DFT results

tetragonal Na5WSbSe8 (space group P-4, no. 81)
functional: r²SCAN+rVV10
unit cell volume (Z = 1): 403.2 Å³
volume per atom: 26.88 Å³

monoclinic PbSi5N8 (space group Pm, no. 6)
functional: GFN1-xTB (tight binding)
unit-cell volume (14 atoms): 172.8 Å³
volume per atom: 12.34 Å³